DFT results

| crystal | symmetry | functional | remark | result | lab value |
|---|---|---|---|---|---|
| amorphous Ta2O5-SiO2-TiO2 (25.6 mol% SiO2 and 24.1 mol% TiO2, balance Ta2O5) | - | r²SCAN+rVV10 | a learned potential made the glass | density ρ 6.234 g/cm³; Young's modulus of elasticity 84.000 GPa; mean cationic coordination number ⟨CN⟩ 5.246; average bond length 1.896 Å; formation energy per atom -3.046 eV/atom | - |
| Zn3CoTaN4 | P1 | r²SCAN | - | density ρ 7.10 g/cm³; ΔE vs. competing phases 97 meV atom⁻¹; E_coh per atom 4.41 eV/atom | - |
| amorphous Ga15Ge34S51 | - | a learned potential | - | density ρ 3.563 g/cm³; atomic number density 41.66 atoms/nm³; average CN 3.086 | - |
| 2H-barium cobaltite | - | r²SCAN+U | - | density ρ 6.13 g/cm³ | density = 6.1 g/cm³ (BaNiO3 type) |
| CaTi4Sn3O12 | P21/m | r²SCAN | - | density ρ 4.52 g/cm³; ΔE vs. competing phases 70 meV atom⁻¹; E_coh per atom 5.95 eV/atom | - |
| HfTaTe | P4/nmm | r²SCAN | - | density ρ 11.43 g/cm³; ΔE vs. competing phases 31 meV atom⁻¹; E_coh per atom 6.04 eV/atom; N(EF) 0.56 per eV per atom | - |
| LuGe (lutetium monogermanide) | Cmcm | r²SCAN | - | density ρ 9.810 g/cm³; mean distance to the closest neighbouring atom 2.769 Å; cell parameter a 4.137 Å; lattice constant b 10.45 Å; c 3.878 Å; mean distance between the lutetium site and the 7 closest atoms 2.953 Å | - |
| amorphous W0.6B0.2N0.2 | - | r²SCAN | a learned potential made the glass | density ρ 15.4 g/cm³ | - |
| Hg5I2 | C2/m | r²SCAN | - | density ρ 8.93 g/cm³; ΔE vs. competing phases 9 meV atom⁻¹; E_coh per atom 0.85 eV/atom | - |
| Fe7As16 | C2/m | r²SCAN | - | density ρ 7.28 g/cm³; E_coh per atom 3.47 eV/atom; N(EF) 0.047 per eV per atom | - |
| Mo2MnB2 | Immm | r²SCAN | - | density ρ 8.44 g/cm³ | - |
| amorphous Si76Al24 oxynitride with 72% N | - | r²SCAN+rVV10 | a learned potential made the glass | density ρ 2.958 g/cm³; Young's modulus of elasticity 199.264 GPa; mean cationic coordination number ⟨CN⟩ 4.036; average bond length 1.752 Å; formation energy per atom -1.594 eV/atom | - |
| MgZn4Te4Se | I-4 | r²SCAN | - | density ρ 5.141 g/cm³; mean distance to the closest neighbouring atom 2.580 Å; cell parameter a 9.630 Å; c 6.096 Å; avg. distance from Se to its 4 NNs 2.489 Å; avg. distance from Te to its 4 NNs 2.680 Å | - |
| BaCoF6 | R-3m | r²SCAN+U | - | density ρ 4.75 g/cm³; ΔE vs. competing phases -88 meV atom⁻¹ | - |
| CrNb15O13 | P4/mmm | r²SCAN | - | density ρ 7.37 g/cm³; ΔE vs. competing phases 36 meV atom⁻¹; E_coh per atom 6.67 eV/atom; N(EF) 0.38 per eV per atom | - |
| Ni0.7Si0.3 glass | - | r²SCAN | a learned potential made the glass | density ρ 7.545 g/cm³; mean coordination number (MCN) 11.927; average bond length 2.468 Å; formation energy per atom -0.382 eV/atom | - |